Zr₂Cu₃Zn₂ [R3̄m] by r2SCAN -> net moment m per formula unit 0.00 μB
Co₅Si [P4/mmm] by r2SCAN -> net moment m per formula unit 7.39 μB
Be₂₆FeSe₂₇ [F4̄3m] by r2SCAN (remark: the magnetic order is undecided) -> net moment m per formula unit 4.00 μB
DyTi₂Co₂ [I4/mmm] by LDA+U (remark: another spin order may be lower) -> net moment m per formula unit 5.18 μB
MgNi₄Cd₂Sn [P4/mmm] by PBEsol -> net moment m per formula unit 0.00 μB
MnRhPt₆ [I4/mmm] by PBEsol -> net moment m per formula unit 0.00 μB
FePt₃B₂ [Fmm2] by LDA (remark: another spin order may be lower) -> net moment m per formula unit 2.52 μB
CsTlPu₂Cl₈ [P2/m] by r²SCAN+rVV10 -> net moment m per formula unit 0.00 μB
PbFCl-type NpOCl by r2SCAN -> net moment m per formula unit 0.00 μB
Ce₂Mg₆Si₃ [P6̄2m] by r2SCAN (remark: the magnetic order is undecided) -> net moment m per formula unit 0.00 μB
BeGeN₂ [Pna2₁] by r2SCAN -> net moment m per formula unit 0.00 μB
KTlCO₃ [P3̄m1] by r²SCAN+rVV10 -> net moment m per formula unit 0.00 μB
SrEu(CO3)2 [R-3] by r2SCAN (remark: the magnetic order is undecided) -> net moment m per formula unit 7.0 μB
Ba₃Hf₃Ge₂S₁₁ [P1̄] by r²SCAN+rVV10 -> net moment m per formula unit 0.00 μB
Ca12Al14O33 [P1] by r2SCAN -> net moment m per formula unit 0.00 μB
α-cobalt(II) sulfate by r2SCAN -> net moment m per formula unit 0.00 μB
GdScO₂ [R3̄m] by HSE06 (remark: other calculations of this phase find no net moment) -> net moment m per formula unit 7.00 μB
Zr₄PtAu₃ [Cm] by r2SCAN -> net moment m per formula unit 0.42 μB
H6VO3F3 [R3m] by AM05 (remark: other calculations of this phase find no net moment) -> net moment m per formula unit 2.00 μB
La₅Pt₂Pb [I4/mcm] by PBE -> net moment m per formula unit 0.00 μB
CoAl₅ [P3̄m1] by v2-sregTM (remark: another spin order may be lower) -> net moment m per formula unit 0.70 μB
CsMgAsO4 [P21/c] by r2SCAN -> net moment m per formula unit 0.00 μB
FeAlO₃ [R3̄] by r2SCAN -> net moment m per formula unit 0.00 μB
Ag2BiTeI3 [Pm] by r²SCAN+D4 -> net moment m per formula unit 0.00 μB